DFT results

Crystal	Symmetry	Case	Method	Remark	Result
cubic ZrVF6	Fm-3m	-	r²SCAN+U	-	modulus of rigidity 35.1 GPa; E 92.0 GPa; Poisson's ratio 0.31; mass density 3.13 g/cc; bulk modulus of elasticity 81.8 GPa; universal elastic anisotropy index 7.2
cubic silver thiophosphate	P-43n	-	DFT-r2SCAN	-	band gap pressure coefficient 38.0 meV/GPa; calculated dE_g/d ln V -2.25 eV; calculated V(∂Eg^dir/∂V) -2.07 eV; bulk modulus of elasticity 59.2 GPa
Cu2MnS3	C2/m	-	DFT-r2SCAN	-	Vzz(Mn) -1.77 ×10²¹ V/m²; Mn quadrupolar asymmetry parameter ηQ 0.48; Mn quadrupolar coupling constant CQ (absolute value) 14.1 MHz; highest ν_NQR(Mn) 4.07 MHz
trigonal calcium bismuthide	P-3m1	at 600 K	r²SCAN+rVV10	-	κL,a 0.93 W/m-K; lattice thermal conductivity κl in the b direction 0.93 W/m-K; phonon thermal conductivity parallel to c 1.1 W/m-K
TaON(100) [P2_1/c] with a TiAl3(112) [I4/mmm] overlayer	-	-	r²SCAN+rVV10	-	shortest distance across the interface 1.95 Å; interface dipole potential step ΔV -0.76 eV
orthorhombic aluminum oxyfluoride	Pnma	-	G0W0@r²SCAN	-	calculated direct QP gap (G₀W₀+SOC) 9.88 eV; calculated offset of the smallest direct gap above the band gap in G0W0 with SOC 0.32 eV
rhombohedral Sc3Ni8Sn	R3m	-	DFT-r2SCAN	-	mean Bader charge on scandium atoms 1.52 e; mean Bader charge on nickel atoms -0.58 e; mean Bader charge on tin atoms 0.08 e
monoclinic PtV2Se6	C2/m	spins ferromagnetic	OFR2	-	net spin moment 0.25 μB/atom
hexagonal Mg2IrAl3	P6_3/mmc	-	DFT-r2SCAN	-	ΔHf -0.48 eV atom⁻¹
rhombohedral PZT 50/50	R3m	Ru in an interstitial position (Ru_i)	r²SCAN with HSE06 band edges	further charges may be stable	E_ZPL (hole capture, initial charge +1) 2.11 eV; relaxation energy for hole capture in charge state +1 0.57 eV; average vibrational quantum for hole capture by a center of charge +1 47 meV; lower bound on the Huang–Rhys factor S for hole capture in charge state +1 12.0; classical NMP hole-capture barrier (initial charge state +1) 1.05 eV; Eem (radiative h⁺ capture, initial charge +1) 1.55 eV
La2SiO4(CO3)	P-1	-	DFT-r2SCAN	-	vibrational Helmholtz free energy at 50 K 87 meV per atom; vibrational Helmholtz free energy at 100 K 86 meV per atom; vibrational Helmholtz free energy at 200 K 76 meV per atom; vibrational Helmholtz free energy at 298 K 60 meV per atom; vibrational Helmholtz free energy at 600 K -21 meV per atom; vibrational Helmholtz free energy at 1000 K -181 meV per atom
tetragonal Hg2CdZnS4	I-42m	-	DFT-r2SCAN	-	electronic part of the relative permittivity at the r²SCAN level 7.19
YZr2N3	I4/mmm	+1% biaxial strain in the (001) plane, other dimensions held	DFT-r2SCAN	-	near-Fermi-level density of states (DOS, window half-width ≈ 0.2 eV) 0.269 states/eV per atom; strain energy per atom 4.449 meV per atom; average in-plane stress (σxx + σyy)/2 (tensile > 0) 5.389 GPa
tetragonal sodium bifluoride	I4/mcm	electron transport	r²SCAN+SOC	-	maximum S²σ/τ at 300 K 3.2 ×10¹⁰ W/(m K² s); maximum S²σ/τ at 600 K 8.8 ×10¹⁰ W/(m K² s); maximum S²σ/τ at 900 K 16 ×10¹⁰ W/(m K² s)
triclinic GdRuO4	P-1	at 300 K	DFT-r2SCAN	-	lattice thermal conductivity along the a axis within a single 100 nm grain 3.0 W/m-K; lattice thermal conductivity κL of an individual 100 nm crystallite along the b axis 3.4 W/m-K; lattice thermal conductivity along the c axis within a single 100 nm grain 1.7 W/m-K
tetragonal Ta2Co5AlB2	P4/mbm	-	DFT-r2SCAN	-	net μ_spin (SOC) 3.98 μB per formula unit
orthorhombic B2NP	Pmc2_1	-	DFT-PBEsol	-	polycrystalline longitudinal sound velocity 12.77 km/s; transverse elastic wave velocity in the polycrystal 8.225 km/s; Debye temperature derived from elastic moduli 1313 K
monoclinic YCuW2O8	P2/c	-	r²SCAN0	-	net spin moment 0.00 μB/atom
rhombohedral magnesium sulfide	R3m	positive charge carriers (holes)	r²SCAN+SOC	-	900 K Seebeck coefficient when doped to 1e+18 carriers per cubic centimeter 803 μV K⁻¹; 900 K Seebeck coefficient when doped to 1e+19 carriers per cubic centimeter 605 μV K⁻¹; 900 K Seebeck coefficient when doped to 1e+20 carriers per cubic centimeter 409 μV K⁻¹; 900 K Seebeck coefficient when doped to 1e+21 carriers per cubic centimeter 231 μV K⁻¹
orthorhombic CsK2LiH4	Cmcm	-	DFT-r2SCAN	-	Vzz(Cs) 5.63 ×10²¹ V/m²; Cs quadrupolar asymmetry parameter ηQ 0.83; Cs quadrupolar coupling constant CQ (absolute value) 0.467 MHz; highest ν_NQR(Cs) 0.093 MHz; Vzz(K) -0.78 ×10²¹ V/m²; K quadrupolar asymmetry parameter ηQ 0.82
BaLaCuSe3	Pnma	-	r²SCAN+rVV10	-	u_rms(Cu) along a at 298 K 0.116 Å; square root of the b-axis mean-square displacement of Cu at 298 K 0.145 Å; rms displacement of Cu along c at 298 K 0.126 Å; u_rms(Se) along a at 298 K 0.099 Å; square root of the b-axis mean-square displacement of Se at 298 K 0.092 Å; rms displacement of Se along c at 298 K 0.100 Å
Sr2Pd	Fm-3m	-	rev-vdW-DF2	without LO-TO splitting	highest Γ-point phonon frequency 130 cm-1
rhombohedral HgIn4P4Se	R3m	-	DFT-r2SCAN	-	electron band mass 0.06 mₑ
tetragonal MgNi5As4	I4/mmm	-	r²SCAN+rVV10	-	mass density 7.12 g/cc; energy relative to the most stable decomposition products 211 meV per atom; crystal binding energy relative to isolated atoms 4.04 eV atom⁻¹; density of states at the Fermi level 0.56 per eV per atom
monoclinic SrCa3Sn4O12	Pm	electron transport	HSE06+SOC	-	maximum S²σ/τ at 300 K 2.6 ×10¹⁰ W/(m K² s); maximum S²σ/τ at 600 K 7.2 ×10¹⁰ W/(m K² s); maximum S²σ/τ at 900 K 13 ×10¹⁰ W/(m K² s)
trigonal W2Re2S5Te3	P3m1	-	rev-vdW-DF2	-	ΔHf -0.41 eV atom⁻¹
triclinic Ga4Te3Se3	P1	at 4 GPa	DFT-r2SCAN	without LO-TO splitting	highest Γ-point phonon frequency 287 cm-1
P63/mmc C(0001) on Pmc21 AlInN2(010) [wurtzite (10-10)]	-	-	r²SCAN+rVV10 with HSE06 band edges	this method failed a lab check: a barrier's change between two metals on one substrate	n-SBH 1.41 eV; p-SBH 1.11 eV
AgScO2(01-12) [R-3m] with a Ga2AsP(100) [P-4m2] [zincblende (110)] overlayer	-	-	r²SCAN+rVV10	-	W_sep 0.878 J/m^2; shortest distance across the interface 1.63 Å; interface dipole potential step ΔV 1.20 eV
monoclinic ZnCrO(PO4)	C2/c	-	r²SCAN+U	-	ΔHf -2.27 eV atom⁻¹
BaBiO2Cl	Cmcm	holes	HSE06+SOC	-	maximum S²σ/τ at 300 K 10 ×10¹⁰ W/(m K² s); maximum S²σ/τ at 600 K 18 ×10¹⁰ W/(m K² s); maximum S²σ/τ at 900 K 24 ×10¹⁰ W/(m K² s)
monoclinic C11H15FN2O5	C2	-	r²SCAN+rVV10	-	C 2p PDOS per atom integrated over occupied states 2.5; centre of gravity of the occupied C 2p states with respect to the top of the valence band -5.29 eV; H 1s PDOS per atom integrated over occupied states 0.6; centre of gravity of the occupied H 1s states with respect to the top of the valence band -5.11 eV; O 2p PDOS per atom integrated over occupied states 4.6; centre of gravity of the occupied O 2p states with respect to the top of the valence band -3.55 eV